| compound | symmetry | method | peak forward tunnelling current [log₁₀ of A/cm²] | tunnelling resistance at zero bias [log₁₀ of Ω cm²] | tunnelling current at a reverse bias of 0.3 V [log₁₀ of A/cm²] |
|---|---|---|---|---|---|
| ordered In$_{0.875}$Ga$_{0.125}$Se | #160 | Kwant, on bands from HSE06 with spin-orbit coupling | 4 | -5.6 | 5.6 |